Simulation summary

At the r²SCAN level, MgPd8P2 (space group C2/m) shows a unit-cell volume of 330.7 Å³ and a number of formula units Z of 2.